Simulation summary

formula & symmetry & theory & result \\
\hline
MnPdAu & Cm & DFT (r2SCAN) & Vzz(Mn) -1.60 ×10²¹ V/m²; asymmetry parameter of the electric field gradient at Mn 0.87; Mn NQCC (absolute value) 12.8 MHz; maximum manganese nuclear quadrupole resonance (NQR) frequency 3.45 MHz; Vzz(Pd) 2.33 ×10²¹ V/m²; asymmetry parameter of the electric field gradient at Pd 0.62 \\
Mg3CrRh4 & P4/mmm, tetragonal & DFT (r2SCAN) & Vzz(Cr) -0.21 ×10²¹ V/m²; asymmetry parameter of the electric field gradient at Cr 0.00; Cr NQCC (absolute value) 0.765 MHz; maximum chromium nuclear quadrupole resonance (NQR) frequency 0.382 MHz; Vzz(Rh) 2.00 ×10²¹ V/m²; asymmetry parameter of the electric field gradient at Rh 0.71 \\
Zn3AsBr3 & Pm & r2SCAN+rVV10 & Vzz(As) -4.28 ×10²¹ V/m²; asymmetry parameter of the electric field gradient at As 0.64; As NQCC (absolute value) 32.2 MHz; maximum arsenic nuclear quadrupole resonance (NQR) frequency 17.2 MHz \\
Sr2HfSnO6 & P21/c, monoclinic & DFT (r2SCAN) & Vzz(Sr) -4.32 ×10²¹ V/m²; asymmetry parameter of the electric field gradient at Sr 0.58; Sr NQCC (absolute value) 31.9 MHz; maximum strontium nuclear quadrupole resonance (NQR) frequency 5.16 MHz; Vzz(Hf) 1.95 ×10²¹ V/m²; asymmetry parameter of the electric field gradient at Hf 0.53 \\
K3Hg2Cl2F5 & I4/mmm & DFT (r2SCAN) & Vzz(Cl) 12.6 ×10²¹ V/m²; asymmetry parameter of the electric field gradient at Cl 0.00; Cl NQCC (absolute value) 25.0 MHz; maximum chlorine nuclear quadrupole resonance (NQR) frequency 12.5 MHz \\
CsK5Ru2O9 & Pnma, orthorhombic & DFT (r2SCAN) & Vzz(Cs) 6.44 ×10²¹ V/m²; asymmetry parameter of the electric field gradient at Cs 0.63; Cs NQCC (absolute value) 0.534 MHz; maximum cesium nuclear quadrupole resonance (NQR) frequency 0.110 MHz \\
RaCu3O4 & Cmmm & r2SCAN+U & Vzz(Ra) -36.2 ×10²¹ V/m²; asymmetry parameter of the electric field gradient at Ra 0.05; Vzz(O) 7.38 ×10²¹ V/m²; asymmetry parameter of the electric field gradient at O 0.81; O NQCC (absolute value) 4.57 MHz; maximum oxygen nuclear quadrupole resonance (NQR) frequency 1.25 MHz \\
Zr2Ir & I4/mcm & DFT (r2SCAN) & Vzz(Zr) 10.7 ×10²¹ V/m²; asymmetry parameter of the electric field gradient at Zr 0.83; Zr NQCC (absolute value) 45.4 MHz; maximum zirconium nuclear quadrupole resonance (NQR) frequency 12.3 MHz \\